| formula | space group | experiment | functional | formation energy from the elements [eV atom⁻¹] |
|---|---|---|---|---|
| rock-salt CrS | - | CrS (phase not stated): formation enthalpy -155.7 kJ/mol (298 K) | DFT (r2SCAN) | -0.89 |
| LiSr2CuSb2 | P-6m2 | - | r2SCAN+rVV10 | -0.96 |
| Li2Mg2In | R3m | - | DFT (r2SCAN) | -0.21 |
| Mg2SnGeP4 | I-4 | - | DFT (r2SCAN) | -0.40 |